Crystal	Symmetry	Theory	Result
MgPdAu6	I4/mmm, #139	DFT-PBEsol	C33 181.9 GPa; C44 36.54 GPa; VRH Poisson's ratio 0.411; polycrystalline longitudinal sound velocity 3.470 km s⁻¹; polycrystalline transverse sound velocity 1.348 km s⁻¹; Debye temperature derived from elastic moduli 178.4 K
LiCu8	I4/mmm, #139	DFT-r2SCAN	C33 171.6 GPa; C44 77.13 GPa; VRH Poisson's ratio 0.334; polycrystalline longitudinal sound velocity 4.944 km s⁻¹; polycrystalline transverse sound velocity 2.469 km s⁻¹; Debye temperature derived from elastic moduli 365.6 K
ScPt2Zn	P4/mmm	DFT-PBEsol	C33 336.4 GPa; C44 64.51 GPa; VRH Poisson's ratio 0.364
ZrVGa	I4/mmm, #139	DFT-HSE06	C33 273.4 GPa; C44 102.0 GPa; VRH Poisson's ratio 0.284
SrPtZn	P-62m, #189	DFT-PBEsol	C33 125.6 GPa; C44 45.49 GPa; VRH Poisson's ratio 0.329; polycrystalline longitudinal sound velocity 3.456 km s⁻¹; polycrystalline transverse sound velocity 1.744 km s⁻¹; Debye temperature derived from elastic moduli 210.5 K
TiMoN	P4/nmm, #129	DFT-PBEsol	C33 478.8 GPa; C44 102.8 GPa; VRH Poisson's ratio 0.292; polycrystalline longitudinal sound velocity 7.584 km s⁻¹; polycrystalline transverse sound velocity 4.111 km s⁻¹; Debye temperature derived from elastic moduli 603.6 K
Ca4AsSe2Cl	I4/mmm, #139	DFT-HSE06	C33 73.58 GPa; C44 25.42 GPa; VRH Poisson's ratio 0.219; polycrystalline longitudinal sound velocity 5.008 km s⁻¹; polycrystalline transverse sound velocity 3.003 km s⁻¹; Debye temperature derived from elastic moduli 332.9 K
MgSnBr6	R-3	DFT-r2SCAN	C33 58.10 GPa; C44 19.89 GPa; polycrystalline longitudinal sound velocity 3.259 km s⁻¹; polycrystalline transverse sound velocity 1.920 km s⁻¹; Debye temperature derived from elastic moduli 206.7 K